Calculated properties

Within Boltzmann equation in the hybrid HSE06, Cu2BeGeTe4 [I-42m] (temperature: 300) (remark: k-mesh untested) is found to have a direction-averaged lattice thermal conductivity κ_lat at 300 K from the HSE06 phonon BTE of 11.53 W/(m K), a lattice contribution to the thermal conductivity at 300 K, minimized over direction (Boltzmann equation, HSE06 hybrid functional) of 9.11 W/(m K) and a ratio of maximum to minimum directional lattice thermal conductivity at 300 K from the Boltzmann transport equation with HSE06 of 1.40.
The point defect H_i in Bi2TeS2 [R3m] (at the chemical potential limit most favorable to the defect) was studied in r2SCAN+rVV10 with HSE06 band edges, where its ΔEf(q = +1) with the Fermi energy at the VBM equals 0.15 eV, its ΔEf(q = 0) with the Fermi energy at the VBM equals 1.31 eV and its ΔEf(q = -1) with the Fermi energy at the VBM equals 2.55 eV.